DFT results

L12 FePd3 / r2SCAN meta-GGA / formation energy relative to the convex hull 2 meV atom⁻¹ / cohesive energy 4.40 eV atom⁻¹ / total density of states (TDOS) at EF 0.46 per eV per atom / γ_band 4.32 mJ/(mol K²) / mass per unit volume 10.83 g/cm3; vs experimental value: Sommerfeld coefficient 32.68 mJ/(mol K²) (atomically ordered alloy)
tetragonal Ca5Ga (space group P4/mmm, #123) / r2SCAN meta-GGA / formation energy relative to the convex hull 50 meV atom⁻¹ / cohesive energy 2.37 eV atom⁻¹ / total density of states (TDOS) at EF 0.84 per eV per atom / γ_band 11.82 mJ/(mol K²) / mass per unit volume 2.05 g/cm3
orthorhombic Pd3Cu2Au3 (space group Pmmm, #47) / r2SCAN meta-GGA / formation energy relative to the convex hull 35 meV atom⁻¹ / cohesive energy 3.90 eV atom⁻¹ / total density of states (TDOS) at EF 0.36 per eV per atom / γ_band 6.80 mJ/(mol K²) / mass per unit volume 14.24 g/cm3 / formation energy with SOC -0.112 eV atom⁻¹
Ca3Mg7Zn2 (space group R-3m) / r2SCAN meta-GGA / formation energy relative to the convex hull 31 meV atom⁻¹ / cohesive energy 1.88 eV atom⁻¹ / total density of states (TDOS) at EF 0.59 per eV per atom / γ_band 16.6 mJ/(mol K²) / mass per unit volume 2.30 g/cm3
LaRh2Ga (space group R-3m) / r2SCAN meta-GGA / formation energy relative to the convex hull 101 meV atom⁻¹ / cohesive energy 5.18 eV atom⁻¹ / total density of states (TDOS) at EF 0.43 per eV per atom / γ_band 4.08 mJ/(mol K²) / mass per unit volume 8.77 g/cm3
rhombohedral AgInSn2 (space group R3m, #160) / r2SCAN meta-GGA / formation energy relative to the convex hull 149 meV atom⁻¹ / cohesive energy 2.83 eV atom⁻¹ / total density of states (TDOS) at EF 0.46 per eV per atom / γ_band 4.28 mJ/(mol K²) / mass per unit volume 7.32 g/cm3 / formation energy with SOC 0.119 eV atom⁻¹
trigonal NbWMn4 (space group P-3m1, #164) / r2SCAN meta-GGA / formation energy relative to the convex hull 58 meV atom⁻¹ / cohesive energy 4.52 eV atom⁻¹ / total density of states (TDOS) at EF 0.71 per eV per atom / γ_band 10.08 mJ/(mol K²) / mass per unit volume 9.82 g/cm3 / formation energy with SOC 0.033 eV atom⁻¹
cubic MgNbCoIr (space group F-43m, #216) / r2SCAN meta-GGA / formation energy relative to the convex hull 0.0 meV atom⁻¹ / cohesive energy 5.39 eV atom⁻¹ / total density of states (TDOS) at EF 0.41 per eV per atom / γ_band 3.84 mJ/(mol K²) / mass per unit volume 10.29 g/cm3 / formation energy with SOC -0.386 eV atom⁻¹
rhombohedral Ca2ScNi9 (space group R-3m, #166) / r2SCAN meta-GGA / formation energy relative to the convex hull 32 meV atom⁻¹ / cohesive energy 4.35 eV atom⁻¹ / total density of states (TDOS) at EF 0.65 per eV per atom / γ_band 18.2 mJ/(mol K²) / mass per unit volume 6.60 g/cm3
Pt3ZnB (space group C2/m) / r2SCAN meta-GGA / formation energy relative to the convex hull 36 meV atom⁻¹ / cohesive energy 5.33 eV atom⁻¹ / total density of states (TDOS) at EF 0.29 per eV per atom / γ_band 3.40 mJ/(mol K²) / mass per unit volume 15.53 g/cm3 / formation energy with SOC -0.357 eV atom⁻¹
tetragonal La5PdAg4 (space group P4/mmm, #123) / r2SCAN meta-GGA / formation energy relative to the convex hull 25 meV atom⁻¹ / cohesive energy 3.88 eV atom⁻¹ / total density of states (TDOS) at EF 0.89 per eV per atom / γ_band 20.9 mJ/(mol K²) / mass per unit volume 7.54 g/cm3
monoclinic Fe5Co4Ge (space group C2/m, #12) / r2SCAN meta-GGA / formation energy relative to the convex hull 13 meV atom⁻¹ / cohesive energy 4.79 eV atom⁻¹ / total density of states (TDOS) at EF 0.30 per eV per atom / γ_band 7.1 mJ/(mol K²) / mass per unit volume 8.45 g/cm3
tetragonal BaCoIrAs2 (space group I-4m2, #119) / r2SCAN meta-GGA / formation energy relative to the convex hull 22 meV atom⁻¹ / cohesive energy 4.61 eV atom⁻¹ / total density of states (TDOS) at EF 0.54 per eV per atom / γ_band 6.40 mJ/(mol K²) / mass per unit volume 8.51 g/cm3 / formation energy with SOC -0.680 eV atom⁻¹
PtZn2Ga (space group P63/mmc) / r2SCAN meta-GGA / formation energy relative to the convex hull 2 meV atom⁻¹ / cohesive energy 3.33 eV atom⁻¹ / total density of states (TDOS) at EF 0.21 per eV per atom / γ_band 1.92 mJ/(mol K²) / mass per unit volume 10.51 g/cm3 / formation energy with SOC -0.456 eV atom⁻¹
cubic Sm3Rh4Ge13 (space group Pm-3n, #223) / r2SCAN meta-GGA / formation energy relative to the convex hull 84 meV atom⁻¹ / total density of states (TDOS) at EF 0.27 per eV per atom / γ_band 12.8 mJ/(mol K²) / mass per unit volume 8.18 g/cm3
BaFeGaAl2 (space group P4/mmm) / r2SCAN meta-GGA / formation energy relative to the convex hull 165 meV atom⁻¹ / cohesive energy 3.55 eV atom⁻¹ / total density of states (TDOS) at EF 0.30 per eV per atom / γ_band 3.55 mJ/(mol K²) / mass per unit volume 4.97 g/cm3
tetragonal RuRhIn2 (space group P4/mmm, #123) / r2SCAN meta-GGA / formation energy relative to the convex hull 56 meV atom⁻¹ / cohesive energy 4.42 eV atom⁻¹ / total density of states (TDOS) at EF 0.38 per eV per atom / γ_band 3.56 mJ/(mol K²) / mass per unit volume 10.98 g/cm3
orthorhombic ordered Ta0.5Nb0.5Au2 (space group Cmmm, #65) / r2SCAN meta-GGA / formation energy relative to the convex hull 15 meV atom⁻¹ / cohesive energy 4.80 eV atom⁻¹ / total density of states (TDOS) at EF 0.58 per eV per atom / γ_band 4.11 mJ/(mol K²) / mass per unit volume 16.85 g/cm3 / formation energy with SOC -0.144 eV atom⁻¹
tetragonal V5Si4 (space group P4_12_12, #92) / r2SCAN meta-GGA / formation energy relative to the convex hull 77 meV atom⁻¹ / cohesive energy 5.18 eV atom⁻¹ / total density of states (TDOS) at EF 0.72 per eV per atom / γ_band 15.21 mJ/(mol K²) / mass per unit volume 5.13 g/cm3
Ca2PdSb (space group P21/m) / r2SCAN+rVV10 / formation energy relative to the convex hull 126 meV atom⁻¹ / cohesive energy 3.82 eV atom⁻¹ / total density of states (TDOS) at EF 0.53 per eV per atom / γ_band 5.04 mJ/(mol K²) / mass per unit volume 4.85 g/cm3 / formation energy with SOC -0.899 eV atom⁻¹
TiTa4Nb5 (space group P4/mmm) / r2SCAN meta-GGA / formation energy relative to the convex hull 28 meV atom⁻¹ / cohesive energy 6.84 eV atom⁻¹ / total density of states (TDOS) at EF 1.33 per eV per atom / γ_band 31.3 mJ/(mol K²) / mass per unit volume 11.42 g/cm3 / formation energy with SOC 0.020 eV atom⁻¹
triclinic Ag3AuTe2 (space group P-1, #2) / r2SCAN+rVV10 / formation energy relative to the convex hull 14 meV atom⁻¹ / cohesive energy 3.12 eV atom⁻¹ / total density of states (TDOS) at EF 0.19 per eV per atom / γ_band 2.64 mJ/(mol K²) / mass per unit volume 9.24 g/cm3 / formation energy with SOC -0.059 eV atom⁻¹; vs experimental value: Ag3AuTe2 (petzite, cubic, I4132): density 8.7 g/cm³
La2Co7 (space group R-3m) / r2SCAN meta-GGA / formation energy relative to the convex hull 91 meV atom⁻¹ / cohesive energy 4.49 eV atom⁻¹ / total density of states (TDOS) at EF 0.90 per eV per atom / γ_band 18.99 mJ/(mol K²) / mass per unit volume 8.25 g/cm3
CaMnRhGe2 (space group I-4m2) / r2SCAN meta-GGA / formation energy relative to the convex hull 32 meV atom⁻¹ / cohesive energy 4.36 eV atom⁻¹ / total density of states (TDOS) at EF 0.45 per eV per atom / γ_band 5.30 mJ/(mol K²) / mass per unit volume 6.34 g/cm3